- a-La$_{17.1}$Ta$_{16.4}$O$_{66.6}$: r2SCAN+rVV10 (remark: a learned potential made the glass) vibrational entropy at 300 K 2.77 k_B per atom, ZPE 62.5 meV atom⁻¹